- CdCo2F6 (space group P-31m, #162): HSE cell volume (9 atoms) 116.8 Å³
- boron oxide (B2O3) (space group C2, #5): r²SCAN cell volume 946.0 Å³, number of formula units Z 8
- MnRhSb6 (space group C2/m): GGA-PBEsol cell volume (Z = 4) 785.3 Å³, volume per atom 24.54 Å³
- LaY3Mg (space group C2/m, #12): r²SCAN cell volume (Z = 4) 650.2 Å³